monoclinic Cs2ZnSiTe4 (C2, No. 5)
functional: r2SCAN
volume of the unit cell: 658.7 Å³
number of atoms in the cell: 16

orthorhombic magnesium copper oxide (MgCuO2) (Pmc21, No. 26)
functional: PBEsol
unit-cell volume (8 atoms): 92.84 Å³

tetragonal intermetallic Ta3Tl (P4/mmm, No. 123)
functional: r2SCAN+rVV10+SOC
unit cell volume: 74.48 Å³
number of formula units Z: 1

orthorhombic yttrium zirconium germanide (YZr2Ge4) (Immm, No. 71)
functional: r2SCAN
cell volume V: 283.0 Å³
number of formula units Z: 2

rhombohedral gallium thallium selenide (GaTlSe2) (R-3m, No. 166)
functional: PET-OMat-S (machine-learned potential)
unit-cell volume (hexagonal axes, Z = 3): 302.6 Å³

orthorhombic In2AlN2Sb (Imm2, No. 44)
functional: PET-MAD-S 1.6 (machine-learned potential)
unit cell volume: 226.1 Å³
number of atoms in the cell: 12
volume per atom: 18.84 Å³

tetragonal AgSc2AsSe2 (I-4m2, No. 119)
functional: optB86b-vdW
cell volume: 330.4 Å³
number of formula units Z: 2

ThNpCN (P4/nmm)
functional: r2SCAN
unit cell volume: 136.1 Å³
number of formula units Z: 2